First-principles data

r²SCAN predicts that LaNi2Al5 (Immm) has a net moment of 0.00 μB/formula unit.